[DFT (r2SCAN)] ZnNi4Zr (space group F-43m): spectral bandwidth of optical hyperbolicity = 0.00 eV, C* value in CIELAB colour space = 9, CIELAB lightness = 79, a* (CIE 1976 L*a*b*) = 8, yellowness (b*) = 5, minimum ħω_p over polarizations = 2.98 eV
[DFT (r2SCAN)] Lu11Ge10 (space group I4/mmm): spectral bandwidth of optical hyperbolicity = 0.00 eV, C* value in CIELAB colour space = 1, CIELAB lightness = 75, a* (CIE 1976 L*a*b*) = 1, yellowness (b*) = -1, minimum ħω_p over polarizations = 1.16 eV
[DFT (r2SCAN)] Cu15O8 (space group R-3m): spectral bandwidth of optical hyperbolicity = 0.00 eV, C* value in CIELAB colour space = 8, CIELAB lightness = 57, a* (CIE 1976 L*a*b*) = 0.00, yellowness (b*) = -8, minimum ħω_p over polarizations = 1.12 eV
[r²SCAN+rVV10] ZrNbS4 (space group P-3m1): spectral bandwidth of optical hyperbolicity = 0.01 eV, C* value in CIELAB colour space = 7, CIELAB lightness = 69, a* (CIE 1976 L*a*b*) = -5, yellowness (b*) = 5, minimum ħω_p over polarizations = 0.30 eV